First-principles data

## Lu2GeBr2 in R-3m
r²SCAN+rVV10 results
EFG tensor eigenvalue V_zz for Lu: 3.26 ×10²¹ V/m²
Lu-site field-gradient asymmetry parameter: 0.00
absolute value of the nuclear quadrupole coupling constant of lutetium: 275 MHz
frequency of the uppermost Lu NQR line: 59.0 MHz
EFG tensor eigenvalue V_zz for Ge: -0.056 ×10²¹ V/m²
Ge-site field-gradient asymmetry parameter: 0.00

## Ba₃YZr₂O₉ in P3̄m1, No. 164
r²SCAN results
EFG tensor eigenvalue V_zz for Y: -1.24 ×10²¹ V/m²
Y-site field-gradient asymmetry parameter: 0.00
EFG tensor eigenvalue V_zz for Zr: 0.47 ×10²¹ V/m²
Zr-site field-gradient asymmetry parameter: 0.00
absolute value of the nuclear quadrupole coupling constant of zirconium: 1.98 MHz
frequency of the uppermost Zr NQR line: 0.595 MHz

## Y₃Ni₇Si₂ in R3̄m, No. 166
r²SCAN results
EFG tensor eigenvalue V_zz for Si: -3.68 ×10²¹ V/m²
Si-site field-gradient asymmetry parameter: 0.00

## Sc4Co7Ge6 in Im-3m
r²SCAN results
EFG tensor eigenvalue V_zz for Sc: 5.28 ×10²¹ V/m²
Sc-site field-gradient asymmetry parameter: 0.06
absolute value of the nuclear quadrupole coupling constant of scandium: 28.1 MHz
frequency of the uppermost Sc NQR line: 6.01 MHz
EFG tensor eigenvalue V_zz for Ge: 3.00 ×10²¹ V/m²
Ge-site field-gradient asymmetry parameter: 0.00

## K2AuH3 in C2/c
r²SCAN results
EFG tensor eigenvalue V_zz for K: 2.17 ×10²¹ V/m²
K-site field-gradient asymmetry parameter: 0.18
absolute value of the nuclear quadrupole coupling constant of potassium: 3.16 MHz
frequency of the uppermost K NQR line: 1.59 MHz

## LiRaFeF₆ in P312, No. 149
r²SCAN+U results
EFG tensor eigenvalue V_zz for Fe: -0.51 ×10²¹ V/m²
Fe-site field-gradient asymmetry parameter: 0.00
EFG tensor eigenvalue V_zz for F: 5.61 ×10²¹ V/m²
F-site field-gradient asymmetry parameter: 0.01

## C₁₁H₇Cl₃N₂O in P1̄, No. 2
r²SCAN+rVV10 results
EFG tensor eigenvalue V_zz for O: -14.5 ×10²¹ V/m²
O-site field-gradient asymmetry parameter: 0.21
absolute value of the nuclear quadrupole coupling constant of oxygen: 8.95 MHz
frequency of the uppermost O NQR line: 2.66 MHz

## La2FeRu3 in R-3m
r²SCAN results
EFG tensor eigenvalue V_zz for La: 5.07 ×10²¹ V/m²
La-site field-gradient asymmetry parameter: 0.00
absolute value of the nuclear quadrupole coupling constant of lanthanum: 25.2 MHz
frequency of the uppermost La NQR line: 5.41 MHz
EFG tensor eigenvalue V_zz for Fe: -6.01 ×10²¹ V/m²
Fe-site field-gradient asymmetry parameter: 0.00

## LaUTiO₆ in P3̄1c, No. 163
r²SCAN+U results
EFG tensor eigenvalue V_zz for La: -1.88 ×10²¹ V/m²
La-site field-gradient asymmetry parameter: 0.00
absolute value of the nuclear quadrupole coupling constant of lanthanum: 9.38 MHz
frequency of the uppermost La NQR line: 2.01 MHz
EFG tensor eigenvalue V_zz for Ti: 1.05 ×10²¹ V/m²
Ti-site field-gradient asymmetry parameter: 0.00

## Mg₃In₃Sn₂ in Pmmm, No. 47
r²SCAN results
EFG tensor eigenvalue V_zz for Sn: -5.81 ×10²¹ V/m²
Sn-site field-gradient asymmetry parameter: 0.59

## YCo₃Al₂ in P6/mmm, No. 191
r²SCAN results
EFG tensor eigenvalue V_zz for Y: 0.80 ×10²¹ V/m²
Y-site field-gradient asymmetry parameter: 0.00
EFG tensor eigenvalue V_zz for Co: 4.91 ×10²¹ V/m²
Co-site field-gradient asymmetry parameter: 0.13
absolute value of the nuclear quadrupole coupling constant of cobalt: 49.9 MHz
frequency of the uppermost Co NQR line: 10.7 MHz

## RbAgPuCl₆ in P3̄1c, No. 163
r²SCAN+U results
EFG tensor eigenvalue V_zz for Cl: -5.33 ×10²¹ V/m²
Cl-site field-gradient asymmetry parameter: 0.75
absolute value of the nuclear quadrupole coupling constant of chlorine: 10.5 MHz
frequency of the uppermost Cl NQR line: 5.74 MHz

## Na₃MnSc₃Se₈ in R3̄m, No. 166
r²SCAN results
EFG tensor eigenvalue V_zz for Na: -0.38 ×10²¹ V/m²
Na-site field-gradient asymmetry parameter: 0.33
absolute value of the nuclear quadrupole coupling constant of sodium: 0.950 MHz
frequency of the uppermost Na NQR line: 0.483 MHz
EFG tensor eigenvalue V_zz for Mn: -0.57 ×10²¹ V/m²
Mn-site field-gradient asymmetry parameter: 0.02

## MoRh₂Cu in I4/mmm, No. 139
r²SCAN results
EFG tensor eigenvalue V_zz for Mo: -0.35 ×10²¹ V/m²
Mo-site field-gradient asymmetry parameter: 0.00
absolute value of the nuclear quadrupole coupling constant of molybdenum: 0.188 MHz
frequency of the uppermost Mo NQR line: 0.056 MHz
EFG tensor eigenvalue V_zz for Rh: 0.95 ×10²¹ V/m²
Rh-site field-gradient asymmetry parameter: 0.00

## wurtzite aluminum monophosphide in P6₃mc, No. 186
r²SCAN results
EFG tensor eigenvalue V_zz for Al: 0.10 ×10²¹ V/m²
Al-site field-gradient asymmetry parameter: 0.00
absolute value of the nuclear quadrupole coupling constant of aluminum: 0.353 MHz
frequency of the uppermost Al NQR line: 0.106 MHz
EFG tensor eigenvalue V_zz for P: 0.31 ×10²¹ V/m²
P-site field-gradient asymmetry parameter: 0.00

## K₂U₂VSe₆ in C2/m, No. 12
r²SCAN+rVV10 results
EFG tensor eigenvalue V_zz for K: -1.65 ×10²¹ V/m²
K-site field-gradient asymmetry parameter: 0.10
absolute value of the nuclear quadrupole coupling constant of potassium: 2.41 MHz
frequency of the uppermost K NQR line: 1.21 MHz
EFG tensor eigenvalue V_zz for V: -2.02 ×10²¹ V/m²
V-site field-gradient asymmetry parameter: 0.08

## Cs₃AgSe₂ in R3̄c, No. 167
r²SCAN+rVV10 results
EFG tensor eigenvalue V_zz for Cs: 5.48 ×10²¹ V/m²
Cs-site field-gradient asymmetry parameter: 0.92
absolute value of the nuclear quadrupole coupling constant of cesium: 0.454 MHz
frequency of the uppermost Cs NQR line: 0.088 MHz
EFG tensor eigenvalue V_zz for Ag: -23.4 ×10²¹ V/m²
Ag-site field-gradient asymmetry parameter: 0.00

## SrRhPdSn2 in P4/nmm
r²SCAN results
EFG tensor eigenvalue V_zz for Pd: 6.84 ×10²¹ V/m²
Pd-site field-gradient asymmetry parameter: 0.00
absolute value of the nuclear quadrupole coupling constant of palladium: 109 MHz
frequency of the uppermost Pd NQR line: 32.7 MHz

## ZnMo2O4 in P-1
r²SCAN+U results
EFG tensor eigenvalue V_zz for Zn: 15.1 ×10²¹ V/m²
Zn-site field-gradient asymmetry parameter: 0.39
absolute value of the nuclear quadrupole coupling constant of zinc: 44.5 MHz
frequency of the uppermost Zn NQR line: 13.0 MHz

## Ba2TiVO6 in I4/mmm
r²SCAN+U results
EFG tensor eigenvalue V_zz for Ba: -2.48 ×10²¹ V/m²
Ba-site field-gradient asymmetry parameter: 0.00
absolute value of the nuclear quadrupole coupling constant of barium: 14.1 MHz
frequency of the uppermost Ba NQR line: 7.07 MHz
EFG tensor eigenvalue V_zz for Ti: 5.51 ×10²¹ V/m²
Ti-site field-gradient asymmetry parameter: 0.00

## CaFe2Ti2(PO4)6 in R3
r²SCAN+U results
EFG tensor eigenvalue V_zz for Ca: -5.25 ×10²¹ V/m²
Ca-site field-gradient asymmetry parameter: 0.00
absolute value of the nuclear quadrupole coupling constant of calcium: 5.18 MHz
frequency of the uppermost Ca NQR line: 1.11 MHz

## Mn₂Pt₉As in P4/mmm, No. 123
r²SCAN results
EFG tensor eigenvalue V_zz for Mn: 0.01 ×10²¹ V/m²
EFG tensor eigenvalue V_zz for As: 1.97 ×10²¹ V/m²
As-site field-gradient asymmetry parameter: 0.00
absolute value of the nuclear quadrupole coupling constant of arsenic: 14.9 MHz
frequency of the uppermost As NQR line: 7.43 MHz

## CsPrSiTe4 in P21/m
r²SCAN+rVV10 results
EFG tensor eigenvalue V_zz for Cs: 4.42 ×10²¹ V/m²
Cs-site field-gradient asymmetry parameter: 0.55
absolute value of the nuclear quadrupole coupling constant of cesium: 0.366 MHz
frequency of the uppermost Cs NQR line: 0.076 MHz
EFG tensor eigenvalue V_zz for Si: -0.54 ×10²¹ V/m²
Si-site field-gradient asymmetry parameter: 0.30

## Y2PdAl3 in P63/mmc
r²SCAN results
EFG tensor eigenvalue V_zz for Y: 3.27 ×10²¹ V/m²
Y-site field-gradient asymmetry parameter: 0.00
EFG tensor eigenvalue V_zz for Pd: 0.69 ×10²¹ V/m²
Pd-site field-gradient asymmetry parameter: 0.00
absolute value of the nuclear quadrupole coupling constant of palladium: 11.0 MHz
frequency of the uppermost Pd NQR line: 3.30 MHz